Computed values

With PET-OMat-S (machine-learned potential), we obtain for Ag2AuTi [I4/mmm, no. 139] a lowest optical-branch frequency at the BZ center (negative for an imaginary mode) of 101.7 cm-1.